Computed values

| Crystal | Space group | Method | Bulk modulus K [GPa] |
|---|---|---|---|
| YAg2InO4 | P-3m1 | r²SCAN | 120 |